Computed values

Fm-3m Co2MnSi(110) on P-4m2 Si3Ge(112) [diamond structure (110)]
functional: r²SCAN+rVV10
minimum atom–atom distance between film and substrate: 2.22 Å
dipole-induced potential shift at the interface: -0.01 eV

Fm-3m Co2FeAl(110) on Pnma CaSnO3(001)
functional: r²SCAN+rVV10
minimum atom–atom distance between film and substrate: 1.85 Å
dipole-induced potential shift at the interface: 1.28 eV